First-principles data

compound	method	remark	result
SnTe(110) (Fm-3m) on top of AlAs(110) (F-43m)	r²SCAN+rVV10	-	separation work 0.46 J m⁻²; d_min (film–substrate) 2.64 Å; interfacial dipole -0.45 eV
ZrTe2(0001) (P-3m1) on top of YbSi2(11-21) (P6/mmm)	r²SCAN+rVV10	-	separation work 0.809 J m⁻²; d_min (film–substrate) 3.10 Å
CoSi(110) (P2_13) on top of NiSb2(101) (Pnnm)	r²SCAN+rVV10	-	separation work 1.66 J m⁻²; d_min (film–substrate) 2.26 Å; contact potential difference Φ(CoSi) − Φ(NiSb2) 0.390 eV
AlGaN2(100) (Pmc2_1) [wurtzite (11-20)] on top of TiO2(101) (I4_1/amd)	r²SCAN+rVV10	-	separation work 1.50 J m⁻²; d_min (film–substrate) 1.74 Å; interfacial dipole 0.12 eV
Bi(0001) on BeAl2O4(101)	r²SCAN+rVV10	this method failed a lab check: a work of adhesion's change between two substrates	ideal work of separation (W_sep) 0.41 J m⁻²; work of adhesion Wad (at most 2γ_metal) 0.41 J m⁻²
F-43m AlP(110) on I-42d AgGaTe2(101)	r²SCAN+rVV10	-	separation work 0.692 J m⁻²; d_min (film–substrate) 2.37 Å; interfacial dipole 0.0873 eV
ZnO(0001)A (P6_3mc) on top of WSe2(0001) (P6_3/mmc)	r²SCAN+rVV10	-	separation work 0.54 J m⁻²; d_min (film–substrate) 2.76 Å; interfacial dipole 0.55 eV
MoSe2(0001) (P6_3/mmc) on top of WS2(0001) (P6_3/mmc)	r²SCAN+rVV10	-	separation work 0.392 J m⁻²; d_min (film–substrate) 3.61 Å; interfacial dipole 0.00316 eV